Simulation summary

| crystal | space group | functional | result |
|---|---|---|---|
| YCu3Sb3 | Pmn2_1 | r²SCAN+rVV10 | unit cell volume (42 atoms) 840.0 Å³ |
| Sb2Se2S | C2/m | PET-MAD-S 1.6+D3(BJ) (machine-learned potential) | cell volume (10 atoms) 259.6 Å³; volume per atom 25.96 Å³ |